Calculated properties

| formula | symmetry | theory | remark | result |
|---|---|---|---|---|
| SrCdGe | Pnma | r2SCAN with spin–orbit coupling | The undoped crystal's own electrons and holes change the coefficient by 10 μV/K or more up to 10²⁰ per cm³ at 300 K, up to 10²⁰ at 600 K and up to 10²¹ at 900 K, and the second set's often at heavier doping and lower temperature too. Those values, of which some even have their sign reversed, hang on the overlap, and on giving electrons and holes the same relaxation time. r2SCAN can close a real gap. HSE06 gives these bands no gap | ratio of c-axis electrical conductivity to relaxation time at 300 K without doping 29 ×10¹⁸ per Ω m s; ratio of c-axis electrical conductivity to relaxation time at 600 K without doping 36 ×10¹⁸ per Ω m s; ratio of c-axis electrical conductivity to relaxation time at 900 K without doping 44 ×10¹⁸ per Ω m s |
| SrCaZnSbP | Cmc21 | HSE06 with spin–orbit coupling | - | ratio of c-axis electrical conductivity to relaxation time at 300 K without doping 9.5e-06 ×10¹⁸ per Ω m s; ratio of c-axis electrical conductivity to relaxation time at 600 K without doping 0.0092 ×10¹⁸ per Ω m s; ratio of c-axis electrical conductivity to relaxation time at 900 K without doping 0.11 ×10¹⁸ per Ω m s |
| tetragonal RhSi3Tb | No. 107 | r2SCAN with spin–orbit coupling | The undoped crystal's own electrons and holes change the coefficient by 10 μV/K or more up to 10²¹ per cm³ at 300 K, up to 10²¹ at 600 K and up to 10²¹ at 900 K, and the second set's often at heavier doping and lower temperature too. Those values hang on the overlap, and on giving electrons and holes the same relaxation time. In the DFT code and without spin-orbit coupling, HSE06 gives these bands no gap | conductivity-to-relaxation-time ratio (undoped, a direction, 300 K) 430 ×10¹⁸ per Ω m s; conductivity-to-relaxation-time ratio (undoped, a direction, 600 K) 430 ×10¹⁸ per Ω m s; conductivity-to-relaxation-time ratio (undoped, a direction, 900 K) 430 ×10¹⁸ per Ω m s; ratio of c-axis electrical conductivity to relaxation time at 300 K without doping 330 ×10¹⁸ per Ω m s; ratio of c-axis electrical conductivity to relaxation time at 600 K without doping 330 ×10¹⁸ per Ω m s; ratio of c-axis electrical conductivity to relaxation time at 900 K without doping 330 ×10¹⁸ per Ω m s |
| cubic ReSTe | No. 216 | r2SCAN with spin–orbit coupling | The undoped crystal's own electrons and holes change the coefficient by 10 μV/K or more up to 10¹⁹ per cm³ at 300 K, up to 10¹⁹ at 600 K and up to 10²⁰ at 900 K, and the second set's often at heavier doping and lower temperature too. Those values hang on the gap, and on giving electrons and holes the same relaxation time. r2SCAN usually makes a gap too narrow. HSE06 gives these bands a gap of 0.43 eV | intrinsic σ/τ at 300 K 0.20 ×10¹⁸ per Ω m s; intrinsic σ/τ at 600 K 1.8 ×10¹⁸ per Ω m s; intrinsic σ/τ at 900 K 5.1 ×10¹⁸ per Ω m s |
| AuTe2Cl | Cmcm | r2SCAN with spin–orbit coupling | The undoped crystal's own electrons and holes change the coefficient by 10 μV/K or more up to 10²⁰ per cm³ at 300 K, up to 10²⁰ at 600 K and up to 10²⁰ at 900 K, and the second set's often at heavier doping and lower temperature too. Those values, of which some even have their sign reversed, hang on the overlap, and on giving electrons and holes the same relaxation time. r2SCAN can close a real gap. HSE06 gives these bands no gap | intrinsic σ/τ at 300 K 26 ×10¹⁸ per Ω m s; intrinsic σ/τ at 600 K 29 ×10¹⁸ per Ω m s; intrinsic σ/τ at 900 K 34 ×10¹⁸ per Ω m s |
| Sb2Se2S | R-3m | r2SCAN with spin–orbit coupling | The undoped crystal's own electrons and holes change the coefficient by 10 μV/K or more up to 10¹⁸ per cm³ at 300 K, up to 10¹⁹ at 600 K and up to 10²⁰ at 900 K, and the second set's often at heavier doping and lower temperature too. Those values hang on the gap, and on giving electrons and holes the same relaxation time. r2SCAN usually makes a gap too narrow. HSE06 gives these bands a gap of 0.18 eV | conductivity-to-relaxation-time ratio (undoped, a direction, 300 K) 0.13 ×10¹⁸ per Ω m s; conductivity-to-relaxation-time ratio (undoped, a direction, 600 K) 0.70 ×10¹⁸ per Ω m s; conductivity-to-relaxation-time ratio (undoped, a direction, 900 K) 2.0 ×10¹⁸ per Ω m s; ratio of c-axis electrical conductivity to relaxation time at 600 K without doping 0.53 ×10¹⁸ per Ω m s; ratio of c-axis electrical conductivity to relaxation time at 900 K without doping 1.2 ×10¹⁸ per Ω m s |
| SrPtGeO5 | C2/c | r2SCAN with spin–orbit coupling | The undoped crystal's own electrons and holes change the coefficient by 10 μV/K or more up to 10¹⁹ per cm³ at 600 K and up to 10²⁰ at 900 K, and the second set's often at heavier doping and lower temperature too. Those values, of which some even have their sign reversed, hang on the gap, and on giving electrons and holes the same relaxation time. r2SCAN usually makes a gap too narrow. HSE06 gives these bands a gap of 1.90 eV | intrinsic σ/τ at 600 K 0.034 ×10¹⁸ per Ω m s; intrinsic σ/τ at 900 K 0.38 ×10¹⁸ per Ω m s |
| monoclinic Hg3Se2Te | No. 9 | HSE06 with spin–orbit coupling | - | intrinsic electrical conductivity in the most conductive direction divided by the relaxation time at 300 K 0.68 ×10¹⁸ per Ω m s; intrinsic electrical conductivity in the most conductive direction divided by the relaxation time at 600 K 1.8 ×10¹⁸ per Ω m s; intrinsic electrical conductivity in the most conductive direction divided by the relaxation time at 900 K 3.1 ×10¹⁸ per Ω m s; undoped σ/τ along the second-best conducting axis at 300 K 0.57 ×10¹⁸ per Ω m s; undoped σ/τ along the second-best conducting axis at 600 K 1.6 ×10¹⁸ per Ω m s; undoped σ/τ along the second-best conducting axis at 900 K 2.8 ×10¹⁸ per Ω m s |
| orthorhombic HfAs2 (hafnium diarsenide) | No. 62 | r2SCAN with spin–orbit coupling | The undoped crystal's own electrons and holes change the coefficient by 10 μV/K or more up to 10²⁰ per cm³ at 300 K, up to 10²⁰ at 600 K and up to 10²¹ at 900 K, and the second set's often at heavier doping and lower temperature too. Those values, of which some even have their sign reversed, hang on the overlap, and on giving electrons and holes the same relaxation time. r2SCAN can close a real gap | intrinsic σ/τ at 300 K 46 ×10¹⁸ per Ω m s; intrinsic σ/τ at 600 K 50 ×10¹⁸ per Ω m s; intrinsic σ/τ at 900 K 56 ×10¹⁸ per Ω m s |
| tetragonal AsSiTa | No. 129 | r2SCAN with spin–orbit coupling | The undoped crystal's own electrons and holes change the coefficient by 10 μV/K or more up to 10²¹ per cm³ at 300 K, up to 10²¹ at 600 K and up to 10²¹ at 900 K, and the second set's often at heavier doping and lower temperature too. Those values hang on the overlap, and on giving electrons and holes the same relaxation time. r2SCAN can close a real gap. HSE06 gives these bands no gap | intrinsic σ/τ at 300 K 100 ×10¹⁸ per Ω m s; intrinsic σ/τ at 600 K 110 ×10¹⁸ per Ω m s; intrinsic σ/τ at 900 K 120 ×10¹⁸ per Ω m s |
| MgTiNi2Sb2 | I-42d | HSE06 with spin–orbit coupling | - | conductivity-to-relaxation-time ratio (undoped, a direction, 300 K) 7.3e-05 ×10¹⁸ per Ω m s; conductivity-to-relaxation-time ratio (undoped, a direction, 600 K) 0.041 ×10¹⁸ per Ω m s; conductivity-to-relaxation-time ratio (undoped, a direction, 900 K) 0.45 ×10¹⁸ per Ω m s; ratio of c-axis electrical conductivity to relaxation time at 300 K without doping 4e-05 ×10¹⁸ per Ω m s; ratio of c-axis electrical conductivity to relaxation time at 600 K without doping 0.027 ×10¹⁸ per Ω m s; ratio of c-axis electrical conductivity to relaxation time at 900 K without doping 0.34 ×10¹⁸ per Ω m s |